Computed values

| compound | space group | method | largest harvesting figure [GPa] |
|---|---|---|---|
| SrNiF4 | #36 | r²SCAN+U and HSE06 | 25.0 |